First-principles data

As measured, CuIn3Se5 (phase not stated) has a band gap of 1.21 eV (ordered vacancy compound, depends on preparation). CuIn3Se5 (space group P1, triclinic) was studied in HSE06, where its calculated Eg^dir equals 1.19 eV and its calculated band gap with SOC equals 1.16 eV.
Within r2SCAN, Nb4CoPt3Al4 (space group Pm, monoclinic) (-1.6% uniaxial strain along [010]) is found to have a calculated band gap Eg of 0.0 eV.
The 119Sn Mössbauer spectrum of Au6ZnSn2 (space group Cmmm, orthorhombic) was studied in r2SCAN, where its Sn Mössbauer shift δ (w.r.t. CaSnO3 or SnO2) equals 2.56 mm/s, its Mössbauer quadrupole splitting of tin equals 0.53 mm/s, its principal EFG component Vzz at the Sn site equals -6.25 ×10²¹ V/m² and its (Vxx − Vyy)/Vzz at the Sn site equals 0.43.
Within r2SCAN, Hf6RuIr5 (space group P2/m, monoclinic) is found to have a σ_abs/V for a small spherical nanoparticle in water at λ = 400–700 nm of 14 μm²/μm³ and a σ_abs/V for a small spherical nanoparticle in water at λ = 700–1350 nm of 4.9 μm²/μm³.